{"formula": "C11H17NO", "sg": "C2", "xc": "r²SCAN+rVV10", "bulk modulus [GPa]": 10}